First-principles data

r2SCAN+rVV10 shifted to the HSE06 gap run on RbTaSBr₄ (No. 5) finished: RI at 589 nm (vibration direction 50° from a) = 2.18, principal index of refraction at λ = 589 nm with vibration direction 30° from c = 2.22, refractive index nb at 589 nm = 2.33
r2SCAN shifted to the HSE06 gap+SOC run on BiOF (Pbcm) finished: refractive index na at 589 nm = 2.14, refractive index nb at 589 nm = 2.28, nc(589 nm) = 2.26; vs lab value: BiOF (zavaritskite, P4/nmm): refractive index 2.213 (at 589 nm, in the basal plane), refractive index 2.213 (at 589 nm)
r2SCAN+U shifted to the HSE06 gap run on CaLaMnRuO₆ (No. 7) finished: refractive index nb at 589 nm = 1.74, RI at 589 nm (vibration direction 61° from a) = 1.82, principal index of refraction at λ = 589 nm with vibration direction 26° from c = 1.86
r2SCAN shifted to the HSE06 gap run on LiBa3Ru2O9 (Cmcm) finished: refractive index na at 589 nm = 3.22, refractive index nb at 589 nm = 2.93, nc(589 nm) = 3.92
r2SCAN shifted to the HSE06 gap run on Ag4Mo5O17 (P-1) finished: principal index of refraction at λ = 589 nm with vibration direction 44° from c = 2.41, principal index of refraction at λ = 589 nm with vibration direction 47° from c = 2.43, refractive index at 589 nm in a direction 27° from the b axis = 2.54
r2SCAN+rVV10 shifted to the HSE06 gap run on Fr₂Pt₃Te₄ (No. 69) finished: refractive index na at 589 nm = 3.39, refractive index nb at 589 nm = 3.57, nc(589 nm) = 3.54
r2SCAN+U+rVV10 shifted to the HSE06 gap run on CaCo4(TeO3)4Cl2 (C2/c) finished: RI at 589 nm (vibration direction 52° from a) = 1.99, principal index of refraction at λ = 589 nm with vibration direction 17° from c = 2.09, refractive index nb at 589 nm = 2.11
r2SCAN shifted to the HSE06 gap run on Ag₃AsSe₃ (No. 161) finished: ordinary-ray index of refraction at a wavelength of 589 nm = 3.61, nc(589 nm) = 3.17
r2SCAN+U shifted to the HSE06 gap run on KUSi₂O₇ (No. 127) finished: ordinary-ray index of refraction at a wavelength of 589 nm = 1.69, nc(589 nm) = 1.76
r2SCAN+rVV10 shifted to the HSE06 gap run on neptunyl fluoride (NpO₂F₂) (No. 166) finished: ordinary-ray index of refraction at a wavelength of 589 nm = 1.60, nc(589 nm) = 1.92
r2SCAN+rVV10 shifted to the HSE06 gap run on rhodium(III) iodide (RhI₃) (No. 12) finished: refractive index approximately perpendicular to (001) at a wavelength of 589 nm = 3.44, refractive index nb at 589 nm = 3.81, RI at 589 nm (vibration direction 9° from a) = 3.94
r2SCAN+rVV10 shifted to the HSE06 gap run on C₆H₁₂PON₃ (No. 160) finished: ordinary-ray index of refraction at a wavelength of 589 nm = 1.69, nc(589 nm) = 1.76
r2SCAN+rVV10 shifted to the HSE06 gap run on Cd₂Cl₃F (No. 12) finished: RI at 589 nm (almost normal to the bc plane) = 1.75, principal index of refraction at λ = 589 nm with vibration direction 8° from c = 1.77, refractive index nb at 589 nm = 1.78
r2SCAN+rVV10 shifted to the HSE06 gap run on KTl₂UCl₈ (No. 10) finished: RI at 589 nm (vibration direction 9° from a) = 1.90, refractive index nb at 589 nm = 2.02, refractive index approximately perpendicular to (001) at a wavelength of 589 nm = 2.33
r2SCAN shifted to the HSE06 gap run on Tl₂Sn₂Si₂O₇ (No. 164) finished: ordinary-ray index of refraction at a wavelength of 589 nm = 2.21, nc(589 nm) = 2.10
r2SCAN shifted to the HSE06 gap run on GaTc₃O₁₂ (No. 161) finished: ordinary-ray index of refraction at a wavelength of 589 nm = 2.02, nc(589 nm) = 1.97
r2SCAN+rVV10 shifted to the HSE06 gap run on K₂TiSb₂Se₆ (No. 12) finished: refractive index na at 589 nm = 1.57, refractive index nb at 589 nm = 1.57, index of refraction at 589 nm for light polarized perpendicular to the ab-plane = 2.89
r2SCAN+rVV10 shifted to the HSE06 gap run on SnI₂O₆F₂ (No. 4) finished: refractive index nb at 589 nm = 1.87, principal index of refraction at λ = 589 nm with vibration direction 43° from c = 1.93, RI at 589 nm (vibration direction 28° from a) = 2.07
r2SCAN+rVV10 shifted to the HSE06 gap run on tetragonal cesium lead bromide finished: ordinary-ray index of refraction at a wavelength of 589 nm = 2.16, nc(589 nm) = 2.27
r2SCAN+rVV10 shifted to the HSE06 gap run on RbGdSe₄ (No. 125) finished: ordinary-ray index of refraction at a wavelength of 589 nm = 3.17, nc(589 nm) = 2.37
r2SCAN shifted to the HSE06 gap run on Na2LiPS4 (I-42m) finished: ordinary-ray index of refraction at a wavelength of 589 nm = 2.14, nc(589 nm) = 2.20
r2SCAN+rVV10 shifted to the HSE06 gap run on GaOF (No. 59) finished: refractive index na at 589 nm = 1.72, refractive index nb at 589 nm = 1.73, nc(589 nm) = 1.67
r2SCAN shifted to the HSE06 gap run on Rb₃La₃PuO₈ (No. 166) finished: ordinary-ray index of refraction at a wavelength of 589 nm = 1.86, nc(589 nm) = 1.73
r2SCAN+U+rVV10 shifted to the HSE06 gap run on Co(BF4)2 (C2/c) finished: index of refraction for 589 nm light polarized perpendicular to the bc-plane = 1.39, refractive index nb at 589 nm = 1.41, nc(589 nm) = 1.41